First-principles data

Calculations on CaAgBi (F4̄3m) with PET-OMat-S (machine-learned potential) yield a lowest zone-centre optic mode frequency (negative when imaginary) of 99.04 1/cm.
With CHGNet 0.3.0 (machine-learned potential), we obtain for CrO (P4₂/mmc) (remark: not the ground state) a lowest zone-centre optic mode frequency (negative when imaginary) of 147.3 1/cm.
Calculations on Rb₂K₂BeAsP (R3m) (uniaxial strain ∥ [112̄0]: -3%) with r²SCAN yield a lowest zone-centre optic mode frequency (negative when imaginary) of 38.38 1/cm, an ε∞ (isotropic average) of 4.121 and an isotropically averaged refractive index n(λ → ∞) of 2.030.
With MACE-MPA-0 (machine-learned potential), we obtain for Mn₃GaN (Pm3̄m) a lowest zone-centre optic mode frequency (negative when imaginary) of 119.7 1/cm.